| Crystal | Space group | Method | Result |
|---|---|---|---|
| Ag6InF12 | R-3, rhombohedral | r²SCAN with spin–orbit coupling | mL(Ag) with spins along the c direction 0.076 Bohr magnetons; orbital moment μL of Ag for spins parallel to the a axis 0.083 Bohr magnetons |
| Li4CrReO6 | C2 | r²SCAN with spin–orbit coupling | orbital moment per Cr atom for M ∥ [1 0.38 0.03] -0.037 Bohr magnetons; orbital moment per Re atom for M ∥ [1 0.38 0.03] -0.356 Bohr magnetons; orbital moment per Cr atom for M ∥ [0 0.27 1] -0.033 Bohr magnetons; orbital moment per Re atom for M ∥ [0 0.27 1] -0.354 Bohr magnetons |
| K2FeGeTe4 | I-42m, tetragonal | r²SCAN with spin–orbit coupling | mL(Fe) with spins along the c direction 0.064 Bohr magnetons; orbital magnetic moment of iron with spins along [1 −1 0] 0.098 Bohr magnetons |
| Mg2MnTi3S8 | R-3m, rhombohedral | r²SCAN with spin–orbit coupling | mL(Ti) with spins along the c direction -0.010 Bohr magnetons; orbital moment μL of Ti for spins parallel to the a axis -0.013 Bohr magnetons |
| YVFe2 | P4/mmm, tetragonal | r²SCAN with spin–orbit coupling | mL(V) with spins along the c direction -0.020 Bohr magnetons; orbital moment μL of V for spins parallel to the a axis -0.028 Bohr magnetons; orbital moment μL of Fe for spins parallel to the a axis 0.057 Bohr magnetons |
| CuZrVS4 | Imma, orthorhombic | r²SCAN with spin–orbit coupling | Cu orbital magnetic moment (spin quantization axis along b) 0.005 Bohr magnetons; V orbital magnetic moment (spin quantization axis along b) -0.029 Bohr magnetons; mL(Cu) with spins along the c direction 0.009 Bohr magnetons; mL(V) with spins along the c direction -0.034 Bohr magnetons |
| Hf2Co3Ni | R-3m, rhombohedral | r²SCAN with spin–orbit coupling | mL(Hf) with spins along the c direction -0.014 Bohr magnetons; mL(Co) with spins along the c direction 0.066 Bohr magnetons; mL(Ni) with spins along the c direction 0.008 Bohr magnetons; orbital moment μL of Co for spins parallel to the a axis 0.090 Bohr magnetons |
| MnCu4Sn | F-43m | r²SCAN with spin–orbit coupling | orbital magnetic moment of copper with spins along [1 −1 1] 0.002 Bohr magnetons; orbital magnetic moment of copper with spins along [110] 0.001 Bohr magnetons |
| ZnAlCr4S8 | F-43m, cubic | r²SCAN with spin–orbit coupling | orbital moment μL of Cr for spins parallel to the a axis -0.019 Bohr magnetons |
| Fe2SnI8 | C2/m, monoclinic | r²SCAN with spin–orbit coupling | Fe orbital magnetic moment (spin quantization axis along b) 0.119 Bohr magnetons |
| FeNi | I41/amd, tetragonal | r²SCAN with spin–orbit coupling | mL(Ni) with spins along the c direction 0.049 Bohr magnetons; orbital moment μL of Ni for spins parallel to the a axis 0.050 Bohr magnetons |
| Co3NiN | Pm-3m, cubic | r²SCAN with spin–orbit coupling | orbital moment μL of Co for spins parallel to the a axis 0.049 Bohr magnetons; orbital moment μL of Ni for spins parallel to the a axis 0.053 Bohr magnetons; orbital moment μL of N for spins parallel to the a axis 0.003 Bohr magnetons |
| D019 MoCo3 | P63/mmc | r²SCAN with spin–orbit coupling | mL(Mo) with spins along the c direction -0.004 Bohr magnetons; mL(Co) with spins along the c direction 0.052 Bohr magnetons; orbital moment μL of Mo for spins parallel to the a axis 0.002 Bohr magnetons; orbital moment μL of Co for spins parallel to the a axis 0.048 Bohr magnetons |
| CuMnPdO4 | Imma, orthorhombic | r²SCAN with spin–orbit coupling | Mn orbital magnetic moment (spin quantization axis along b) -0.002 Bohr magnetons |
| CaZr2Ni9 | R-3m, rhombohedral | r²SCAN with spin–orbit coupling | mL(Zr) with spins along the c direction -0.004 Bohr magnetons; orbital moment μL of Zr for spins parallel to the a axis -0.003 Bohr magnetons |
| Zr2Co3Ni4 | Fmmm | r²SCAN with spin–orbit coupling | mL(Zr) with spins along the c direction -0.005 Bohr magnetons; mL(Ni) with spins along the c direction 0.011 Bohr magnetons; Ni orbital magnetic moment (spin quantization axis along b) 0.010 Bohr magnetons |
| ScMoFe4 | F-43m, cubic | r²SCAN with spin–orbit coupling | orbital moment μL of Sc for spins parallel to the a axis -0.004 Bohr magnetons; orbital moment μL of Mo for spins parallel to the a axis 0.049 Bohr magnetons; orbital moment μL of Fe for spins parallel to the a axis 0.039 Bohr magnetons |
| CrZrSe3 | R-3, rhombohedral | r²SCAN with spin–orbit coupling | mL(Se) with spins along the c direction 0.003 Bohr magnetons; orbital moment μL of Se for spins parallel to the a axis 0.003 Bohr magnetons |
| ScHfFe2 | Fm-3m, cubic | r²SCAN with spin–orbit coupling | mL(Fe) with spins along the c direction 0.065 Bohr magnetons |
| AuCr2Te4 | Fd-3m, cubic | r²SCAN with spin–orbit coupling | orbital moment μL of Au for spins parallel to the a axis 0.024 Bohr magnetons; orbital moment μL of Cr for spins parallel to the a axis 0.004 Bohr magnetons; orbital moment μL of Te for spins parallel to the a axis 0.003 Bohr magnetons |